Computed values

[r2SCAN+U] Sr2InWO6 (No. 14): square root of the a-axis mean-square displacement of Sr at 298 K = 0.083 Å, RMS atomic displacement (Sr, b axis, 298 K) = 0.089 Å, rms displacement of Sr along c at 298 K = 0.085 Å, square root of the a-axis mean-square displacement of In at 298 K = 0.060 Å, RMS atomic displacement (In, b axis, 298 K) = 0.062 Å, rms displacement of In along c at 298 K = 0.061 Å
[r2SCAN+rVV10] ZnGaAlTeSe3 (No. 1), evaluated at temperature T = 300 K: frequency at which the normalised accumulated lattice thermal conductivity for 100 nm crystallites reaches 50% = 49 cm-1, frequency at which the normalised accumulated lattice thermal conductivity for 100 nm crystallites reaches 90% = 97 cm-1
[DFT-r2SCAN] Y5Ni2Al (No. 140): formation energy = -0.3 eV per atom
[HSE06+D3] CdI2-type VBr2 (P-3m1), sheet, 1 layer (remark: not the ground state): surface electron affinity χ = 2.4 eV
[DFT-HSE06] AlB2 (No. 191), under uniaxial strain of +1% in the [11-20] direction: calculated band gap = 0.0 eV
[DFT (LDA)] NiAs-type NbS (P63/mmc): lowest optical phonon frequency at Γ (imaginary shown as negative) = 158.6 cm-1
[DFT-r2SCAN] Ba2Rh3IrO12 (No. 160): magnetic moment at the Rh site = 0.70 μB, magnetic moment at the Ir site = -0.40 μB
[DFT-r2SCAN] MgTi4Rh5 (No. 123), (110) surface, 4.4 Å thick: near-Fermi-level density of states (DOS, window half-width ≈ 0.2 eV) = 0.682 states/eV per atom
[r2SCAN+rVV10] Rb2HfAs2S6 (No. 147): mean Bader effective charge QB of Rb = 0.83 e, mean Bader effective charge QB of Hf = 2.27 e, mean Bader effective charge QB of As = 0.84 e, mean Bader effective charge QB of S = -0.94 e
[DFT-r2SCAN] ScZn2Ga (No. 123): ρλ along the worst axis = 9.78 ×10⁻¹⁶ Ω m²
[PBEsol0] C3H5NTe2 (No. 2), at 1 GPa: calculated band gap = 3.3 eV
[r2SCAN+rVV10 with HSE06 band edges] C14H10N6S4Zn (P21212), N vacancy, site 4c at 0.11 0.05 0.4 (remark: further charges may be stable): zero-phonon line (ZPL) for hole capture at q = 0 = 1.10 eV, relaxation energy for hole capture in charge state 0 = 0.53 eV, mean phonon energy of the q → q + 1 hole-capture transition with q = 0 = 79 meV, classical barrier height Eb for nonradiative h⁺ capture at q = 0 = 0.16 eV, peak emission energy Eem for hole capture at charge 0 (if radiative) = 0.57 eV, PL FWHM (300 K, hole capture, initial charge 0) = 0.50 eV
[DFT-r2SCAN] CuBSe2 (Pna21): square root of the a-axis mean-square displacement of Se at 298 K = 0.076 Å, RMS atomic displacement (Se, b axis, 298 K) = 0.073 Å, rms displacement of Se along c at 298 K = 0.071 Å
[DFT-r2SCAN] Sc2Au2Bi (P4/mbm): first-neighbor distance r(Au–Au) = 2.86 Å, Sc–Au nearest-neighbor distance = 2.89 Å, Au–Bi nearest-neighbor distance = 3.11 Å
[r2SCAN+U] ScZrMoO6 (No. 102): bulk modulus B = 211 GPa
[DFT-PBEsol] Na4PdPtSe4 (Cm) (remark: doubtful): mean clamped-ion dielectric constant = 8.224, directionally averaged long-wavelength refractive index = 2.868
[r2SCAN+rVV10] NiNb2S6 (No. 12), 2D sheet, number of layers: 2: energy of cleavage = 0.4 J m-2
[r2SCAN+U] K2MoF6 (No. 164): magnetic moment at the Mo site = 1.11 μB, magnetic moment at the F site = 0.03 μB
[r2SCAN+rVV10] ZrSe2S (No. 11), evaluated at temperature T = 600 K: cubic-to-harmonic force ratio in percent at classical thermal displacements = 24, percent of heat-carrying phonon scattering due to four-phonon processes = 13, 100 × κC/(κP + κC) = 4
[r2SCAN+D3] YBCO (Ba2YCu3O7) (remark: without LO-TO splitting): highest-frequency Γ mode without LO–TO splitting = 587 cm-1
[DFT-r2SCAN] Ba2RhPtSn4 (No. 38): average interband ε₂ between 800 and 2500 nm = 20
[DFT-r2SCAN] TaPd9In2 (P4/mmm) (remark: metallic, and in good metals electrons carry most of the heat): B/G = 2.47, longitudinal wave speed cL = 4.74 km s⁻¹, transverse sound velocity = 2.43 km s⁻¹, mean sound velocity vm = 2.72 km s⁻¹, Debye characteristic temperature = 324 K, κ_min = 0.85 W m-1 K-1
[DFT-r2SCAN] Sr2Au6Sn3 (No. 189): cell volume per atom = 25 Å3/atom
[r2SCAN + SOC] Fe6RhPd (No. 65): magnetocrystalline anisotropy energy per unit volume = 0.60 MJ/m³, magnetic anisotropy ΔE = 0.063 meV per magnetic atom, anisotropy field Ba = 0.69 T, κ (magnetic hardness) = 0.40, upper bound on (BH)_max = 819 kJ/m³, net spin magnetization = 2.19 T
[DFT-r2SCAN] FeAsSe (Pmn21): g(EF) = 0.086 per eV per atom
[DFT-r2SCAN] Zn2VN3 (No. 36): formation energy = -0.6 eV per atom
[Boltzmann equation in r2SCAN] Al4CO4 (No. 36): relative coherence contribution to the lattice thermal conductivity at room temperature (BTE, r2SCAN) = 0.55 %, anisotropy factor κ_lat(max)/κ_lat(min) at room temperature from the BTE with the r2SCAN meta-GGA = 1.61, lowest directional κL at room temperature (r2SCAN, phonon BTE) = 37.01 W m-1 K-1, mean relative phonon linewidth at room temperature (BTE, r2SCAN) = 0.39 %, Tr(κL)/3 at room temperature from DFT (r2SCAN) and the Boltzmann transport equation = 47.68 W m-1 K-1, r²SCAN κl,avg at room temperature and grain size d = 20 nm = 8.37 W m-1 K-1
[DFT-r2SCAN] LiSrFeAs2 (No. 66): cell volume per atom = 21 Å3/atom
[DFT-r2SCAN] Ni4Pd5 (No. 139): volume-normalized absorption cross section of a small nanosphere in water (400–700 nm) = 16 μm²/μm³, volume-normalized absorption cross section of a small nanosphere in water (700–1350 nm) = 3.1 μm²/μm³
[DFT-r2SCAN] BaYAgO3 (No. 11), evaluated at temperature T = 600 K: phonon thermal conductivity = 1.6 W m-1 K-1, lattice thermal conductivity without isotope scattering = 1.6 W m-1 K-1, phonon thermal conductivity for a grain size of 100 nm = 1.4 W m-1 K-1, lattice contribution to the thermal diffusivity = 0.75 mm²/s, isochoric heat capacity per unit volume = 2.15 MJ/(m³ K), heat-capacity-weighted relative anharmonic linewidth (% of phonon frequency) = 6.4
[PET-MAD-S 1.6 (machine-learned potential)] Ti3TaIn2C2 (No. 156): C44 = 84.31 GPa, νH = 0.218, longitudinal wave velocity of the polycrystalline aggregate = 5.485 km s⁻¹, transverse wave speed cT in a polycrystalline solid = 3.294 km s⁻¹, ΘD (elastic) = 439.2 K
[DFT-PBEsol] SbNiF6 (No. 148), at 1.5 GPa: near-Fermi-level density of states (DOS, window half-width ≈ 0.2 eV) = 0.303 states/eV per atom, spin polarization P close to the Fermi level = -72.69 %, highest spin magnetic moment among all atomic sites = 1.468 μB